## Y3AlS6 in Cmc21
DFT (r2SCAN) results
Frohlich constant for electrons: 1.78
electron polaron stabilization energy: 72 meV
polaronic electron mass: 1.2 mₑ
average longitudinal optical (LO) phonon energy: 40 meV

## MnZnF4 in Pnc2
PBEsol+U results
remark: not the ground state
computed Eg: 2.51 eV